Calculations on the Cu1 Hf4 Si4 (001) surface (No. 12) (terminated by half a layer of Cu over HfSi) with r²SCAN yield a perpendicular relaxation of the outermost copper atoms away from the slab's central plane of -0.41 Å.
With r2SCAN+rVV10, we obtain for MnGe2Te4 (R-3m) (at 300 K) a median mean free path of heat carriers of 19 nm, a median group speed of heat-conducting phonon modes of 1.4 km s⁻¹ and a median τph (heat carriers) of 13 ps.
With r²SCAN, we obtain for Ti1 U2 (No. 191) a bulk modulus B0 of 138 GPa.
With r²SCAN, we obtain for Ca2 Cd1 O6 Te1 (No. 14) (remark: without LO-TO splitting) a highest phonon wavenumber at q = 0 (without LO–TO splitting) of 707 cm⁻¹.